First-principles data

formula, space group, functional, result
BaIn₂Si₃O₁₀, "P2₁/m, no. 11", r2SCAN meta-GGA, electron Frohlich coupling 2.30; electron polaron binding 131 meV; electron polaron mass 0.68 m_e; mean longitudinal polar phonon 55 meV
InAlWO6, P-31c, r2SCAN meta-GGA, electron Frohlich coupling 2.58; electron polaron binding 190 meV; electron polaron mass 1.9 m_e; hole Frohlich coupling 3.97; hole polaron binding 304 meV; mean longitudinal polar phonon 71 meV
CaLaCuSeS2, Cmcm, r2SCAN meta-GGA, electron Frohlich coupling 2.05; electron polaron binding 66 meV; electron polaron mass 1.5 m_e; hole Frohlich coupling 2.49; hole polaron binding 81 meV
Ag₃AsS₄, "I4̄2m, no. 121", r2SCAN meta-GGA, electron Frohlich coupling 0.288; electron polaron binding 7.7 meV; electron polaron mass 0.17 m_e; mean longitudinal polar phonon 27 meV